First-principles data

- Cu$_{2}$CoGeTe$_{4}$ (space group I-42m, no. 121): GGA-PBEsol (remark: not the ground state) net moment per formula unit 1.61 μB
- zeta-Fe2N-type W$_{2}$C: GGA-PBEsol net moment per formula unit 0.00 μB
- full-Heusler Ru$_{2}$VGe: r2SCAN+rVV10 (remark: the magnetic order is undecided) net moment per formula unit 1.0 μB
- NiReF$_{6}$ (space group P-1, no. 2): r2SCAN+U+rVV10 net moment per formula unit 0.00 μB
- BiSeO$_{2}$ (space group Cm, no. 8): r2SCAN+rVV10 net moment per formula unit 0.00 μB
- Na2CuSbS4 (space group I-42m): r²SCAN net moment per formula unit 0.00 μB
- Hf$_{5}$NiSb$_{3}$ (space group P6$_{3}$/mcm, no. 193): GGA-PBEsol net moment per formula unit 0.00 μB
- Sr$_{2}$NiSn$_{3}$O$_{9}$ (space group Fmm2, no. 42): r²SCAN (remark: another spin order may be lower) net moment per formula unit 2.00 μB
- ZrCuSb (space group F-43m, no. 216): r²SCAN net moment per formula unit 0.00 μB
- MgSbO$_{3}$ (space group R3, no. 146): r²SCAN net moment per formula unit 0.00 μB
- Ti$_{2}$MoSn (space group P4/mmm, no. 123): r²SCAN net moment per formula unit 0.00 μB
- BaLa$_{2}$CoS$_{5}$ (space group I4/mcm, no. 140): GGA-PBE net moment per formula unit 0.00 μB